Simulation summary

Sr2Mg2Ag15 (R-3m, #166) by DFT-r2SCAN => energy of formation -0.1 eV/atom
TiCoGe (P-62m, #189) by DFT-r2SCAN => wavelength (dip in reflectance) 500 nm, reflectance (dip in reflectance) 53 %
Mn2As (P4/nmm, #129) by DFT-r2SCAN => resistivity times mean free path along worst axis 50.9 ×10⁻¹⁶ Ω m²
La2ZrN2Te2 (I4/mmm, #139) by r2SCAN shifted to the HSE06 gap => theoretical onset above band gap 0.41 eV, onset of direct absorption at 10 per μm 2.07 eV, direct absorption at 589 nm 11 per μm, efficiency of an ideal solar cell 0.5 μm thick by direct absorption 24.1 %
BaSrAu2P2 (P-3m1, #164) by DFT-r2SCAN => volume 24 Å³/atom
rock-salt SrO, uniaxial strain ε = -2.4% along [111] by DFT-r2SCAN => lowest optical phonon at the zone centre (negative if imaginary) 217.7 cm⁻¹, mean electronic relative permittivity 3.525, long-wavelength refractive index (mean over directions) 1.877, birefringence (extraordinary less ordinary index) -0.011; vs expt.: unstrained SrO (Fm-3m): electronic permittivity = 3.31 (square of refractive index); unstrained SrO (rock-salt, Fm-3m): refractive index = 1.87 (at 589 nm)
Ga2Si2S5O (Cm, #8) by DD-r2SCANH => theoretical smallest direct gap 2.470 eV
BaP4Te2 (Pnma, #62), Ge_P, direct coordinates 0.38 0.25 0.12, Wyckoff symbol 4c by r2SCAN+rVV10 with HSE06 band edges => transition level above valence band (+1/0) 0.22 eV, transition level below conduction band (+1/0) 1.48 eV, transition level above valence band (0/-1) 0.33 eV, transition level below conduction band (0/-1) 1.37 eV